DFT results

Magnéli phase V4O7, based on the r²SCAN + U crystal structure by r2SCAN+U with independent particles and HSE06's gap, where absorption reaches 1 per μm (remark: by direct transitions alone, 0.13 eV above the indirect gap) → calculated optical bandgap 1.69 eV [measured: band gap = 0.15 eV]